Computed values

| Formula | Space group | Case | Method | Remark | Result |
|---|---|---|---|---|---|
| NaY2S3 | P6_3/mmc, hexagonal | - | r2SCAN | - | volume 22 Å^3/atom |
| LaY2Pd | Pnma | - | r2SCAN | - | spontaneous magnetization 0.087 T; electron spin polarisation at εF 28 % |
| Hf3Co6Si2 | Im-3m | - | r2SCAN | - | Hf local moment -0.16 Bohr magnetons; Co local moment 0.96 Bohr magnetons |
| Ra2CeAg5S6 | C2/m | - | r2SCAN | - | CB effective mass me* at 3° from the a* direction 1.2 m0; me* along b 1.4 m0; effective electron mass at 3° to the c direction 2.1 m0 |
| LaZnPO | P4/nmm, tetragonal | - | PBEsol, with HSE06's band energies | - | electron mobility weighted by the density-of-states effective mass to the power 3/2 32 cm²/(V s); c-axis electron mobility (tetragonal, trigonal or hexagonal) 65 cm²/(V s) |
| AgBiCr2O8 | I-4, tetragonal | electrons | r²SCAN + spin-orbit coupling | The undoped crystal's own electrons and holes change the coefficient by 10 μV/K or more up to 10¹⁸ per cm³ at 900 K, and the second set's often at heavier doping and lower temperature too. Those values hang on the gap, and on giving electrons and holes the same relaxation time. r2SCAN usually makes a gap too narrow. HSE06 gives these bands a gap of 2.28 eV | thermopower at 600 K for a doping level of 1e+18 cm⁻³ -757 μV/K; thermopower at 600 K for a doping level of 1e+19 cm⁻³ -559 μV/K; thermopower at 600 K for a doping level of 1e+20 cm⁻³ -361 μV/K; thermopower at 600 K for a doping level of 1e+21 cm⁻³ -167 μV/K |
| Ta2Pd8Ga | Immm, orthorhombic | - | r2SCAN | - | mean Bader charge on tantalum atoms 1.61 e; mean Bader charge on palladium atoms -0.48 e; mean Bader charge on gallium atoms 0.63 e |
| Ag2GeTe2Se | Cmc2_1, orthorhombic | - | r²SCAN+rVV10 | - | bulk modulus B0 48 GPa |